Simulation summary

[r2SCAN with HSE06 band edges] SrSnTeO6 (P312), Sn on Sr's site (remark: further charges may be stable): emission bandwidth at 300 K for electron capture by a center of charge +2 = 0.58 eV
[r2SCAN shifted to the HSE06 gap] K2PtCl6-type potassium hexahydridosilicate: lowest photon energy with direct absorption coefficient α_dir ≥ 10 μm⁻¹ = 6.01 eV, direct-transition absorption coefficient α(589 nm) = 0.00 per μm, ideal solar cell efficiency for a 0.5 μm thick absorber with direct absorption only = 0.1 %
[r2SCAN+SOC] Na3MoO3N (Pmn21), hole carriers (remark: The holes are so heavy that they may hop rather than move in bands, which the calculation assumes): thermopower S with 1e+18 carriers/cm³ at 900 K = 898 μV K⁻¹, thermopower S with 1e+19 carriers/cm³ at 900 K = 699 μV K⁻¹, thermopower S with 1e+20 carriers/cm³ at 900 K = 501 μV K⁻¹, thermopower S with 1e+21 carriers/cm³ at 900 K = 301 μV K⁻¹
[HSE] AlB6N4P3 (R3m), +3% (0001) biaxial strain, out-of-plane dimension fixed: calculated E_g^dir = 1.665 eV, strain energy per atom = 26.70 meV atom⁻¹, mean in-plane normal stress in the tension-positive convention = 14.84 GPa
[r²SCAN] aluminium orthophosphate (P21): mass density = 2.20 g cm⁻³, formation energy with respect to competing phases = 10 meV atom⁻¹, E_coh per atom = 5.91 eV/atom; vs experiment: AlPO4 (berlinite, P3121): density = 2.56 g/cm³
[r²SCAN] YCu2Sn (Fm-3m): intrinsic resistivity at 300 K = 14.0 μΩ-cm
[r²SCAN] LaNi9Ge4 (I4/mcm): net spin moment = 0.00 μ_B/atom
[r²SCAN] La5Y3O12 (P1), (031) surface: surface energy = 1.05 J/m²
[PET-OMAD-S (machine-learned potential)] ordered Mg0.75Cd0.25S (P-43m): mean atomic volume = 23.1 Å³ per atom
[MACE-MPA-0 (machine-learned potential)] Ti4RuAu (P4/mmm): G_H = 65.04 GPa, Hill-averaged Young's modulus = 171.3 GPa, single-crystal elastic constant C11 = 267.2 GPa, single-crystal elastic constant C12 = 94.08 GPa, single-crystal elastic constant C13 = 124.3 GPa, single-crystal elastic constant C33 = 192.6 GPa
[r2SCAN+U] Sr2VMoO6 (P2/m): V 3d orbital occupancy per atom = 3.1, normalized first moment of the occupied V 3d projected density of states about the VBM = -2.82 eV, Mo 4d orbital occupancy per atom = 3.7, normalized first moment of the occupied Mo 4d projected density of states about the VBM = -5.27 eV, O 2p orbital occupancy per atom = 5.1, normalized first moment of the occupied O 2p projected density of states about the VBM = -4.29 eV
[r²SCAN] Sr2CuAu3As4 (P-4m2): free-carrier plasma energy without interband screening = 4.06 eV, lowest bare plasma energy over all polarisations = 2.69 eV, lowest plasmon energy = 13.18 eV, solar absorptance of an opaque sample = 51 %, daylight transmission at 10 nm thickness = 34 %, energy width ΔE of the hyperbolic window = 0.00 eV